Simulation summary

Q: What does r2SCAN give for Re2BC in P-6m2?
A: The surface energy of the lowest termination of the easiest face at the C-rich limit is 3.39 J/m² and the work function of the lowest termination of the easiest face at the C-rich limit is 4.38 eV.